Calculated properties

holmium copper scandium oxide Ho2Cu3ScO6 (P63/mcm, hexagonal)
functional: HSE06
remark: 4f levels left out
theoretical E_g (direct): 3.93 eV

CdIn3Ge3SbO14 (R-3m)
functional: HSEsol
theoretical E_g (direct): 2.96 eV
theoretical E_g^SOC: 2.80 eV
density: 7.23 g/cc
signed distance to the hull of all other phases (positive above): 18 meV per atom

La1 S5 Si1 Y1 (P21/c, monoclinic)
functional: r²SCAN+rVV10
theoretical E_g (direct): 2.91 eV

C2HAgN4O2 (P21/c, monoclinic)
functional: r²SCAN+rVV10
theoretical E_g (direct): 1.72 eV

magnesium zinc arsenide Mg2ZnAs2 (P3m1, trigonal)
functional: HSE06
theoretical E_g (direct): 1.32 eV
theoretical E_g^SOC: 1.02 eV
density: 4.35 g/cc
signed distance to the hull of all other phases (positive above): 7 meV per atom

C8H11N7O5 (P-1, triclinic)
functional: HSE06
theoretical E_g (direct): 3.45 eV
theoretical E_g^SOC: 3.43 eV

barium neptunium sulfide Ba2Np3S8 (C2/m, monoclinic)
functional: HSE06
theoretical E_g (direct): 2.24 eV

lanthanum neptunium chloride LaNpCl6 (P-6, hexagonal)
functional: HSE06
theoretical E_g (direct): 3.92 eV